First-principles data

DFT-r2SCAN run on Ti₈In₂C₃N₃ (P3̄m1, No. 164) finished: ε′(633 nm) = -0.12, Im(ε) at 633 nm = 25
DFT-r2SCAN run on La₂RhPd₃Si₄ (P4̄m2, No. 115) finished: ε′(633 nm) = -2.4, Im(ε) at 633 nm = 15
DFT-r2SCAN run on Sc₃ZrAg₂ (P4/mmm, No. 123) finished: ε′(633 nm) = -5.5, Im(ε) at 633 nm = 12
DFT-r2SCAN run on V₅Fe₃ (P4/mmm, No. 123) finished: ε′(633 nm) = 1.4, Im(ε) at 633 nm = 27
DFT-r2SCAN run on Zr2Ni6Al (P-3m1) finished: ε′(633 nm) = -3.8, Im(ε) at 633 nm = 25
DFT-r2SCAN run on Sc5S7 (C2/m) finished: ε′(633 nm) = 6.8, Im(ε) at 633 nm = 0.76
r2SCAN+rVV10 run on AuIn₂Se₄ (I4̄, No. 82) finished: ε′(633 nm) = 6.3, Im(ε) at 633 nm = 1.4
DFT-r2SCAN run on Hf₆NiSi₂ (P6̄2m, No. 189) finished: ε′(633 nm) = -0.58, Im(ε) at 633 nm = 22
DFT-r2SCAN run on Fe₄Si (I4/m, No. 87) finished: ε′(633 nm) = -3.2, Im(ε) at 633 nm = 17
DFT-r2SCAN run on Y₂MgCu₄Ga₃ (P4̄m2, No. 115) finished: ε′(633 nm) = -9.8, Im(ε) at 633 nm = 7.0
DFT-r2SCAN run on Co2HfIn (Fm-3m) finished: ε′(633 nm) = 10, Im(ε) at 633 nm = 17
DFT-r2SCAN run on CaYZnIn (F-43m) finished: ε′(633 nm) = 5.1, Im(ε) at 633 nm = 21
DFT-r2SCAN run on Pt₂AgIn (Cmmm, No. 65) finished: ε′(633 nm) = -5.8, Im(ε) at 633 nm = 20
DFT-r2SCAN run on Hf3Mo2Ga3 (P63/mcm) finished: ε′(633 nm) = 4.3, Im(ε) at 633 nm = 25
DFT-r2SCAN run on Pt₂Ge₃ (P6₃/mmc, No. 194) finished: ε′(633 nm) = -4.9, Im(ε) at 633 nm = 26
DFT-r2SCAN run on Y₆AgAu₅ (Cmmm, No. 65) finished: ε′(633 nm) = -3.6, Im(ε) at 633 nm = 5.4
DFT-r2SCAN run on SrGa₇ (C2/m, No. 12) finished: ε′(633 nm) = -14, Im(ε) at 633 nm = 38
DFT-r2SCAN run on Sr2Cu4Ga3Al (P-4m2) finished: ε′(633 nm) = -15, Im(ε) at 633 nm = 16
r2SCAN+rVV10 run on BaSnSb₂ (I4/mcm, No. 140) finished: ε′(633 nm) = 18, Im(ε) at 633 nm = 18
DFT-r2SCAN run on RbCdIn₆ (P4/mmm, No. 123) finished: ε′(633 nm) = -6.9, Im(ε) at 633 nm = 18
DFT-r2SCAN run on Sc₂Pt₄Ga₃ (C2/m, No. 12) finished: ε′(633 nm) = -2.8, Im(ε) at 633 nm = 19
DFT-r2SCAN run on CoRuZnGe (F-43m) finished: ε′(633 nm) = -3.5, Im(ε) at 633 nm = 19
r2SCAN+rVV10 run on Ba₃Ca₂As₄ (C2/m, No. 12) finished: ε′(633 nm) = 13, Im(ε) at 633 nm = 2.8
DFT-r2SCAN run on LaAu9Zn3 (C2/m) finished: ε′(633 nm) = -14, Im(ε) at 633 nm = 15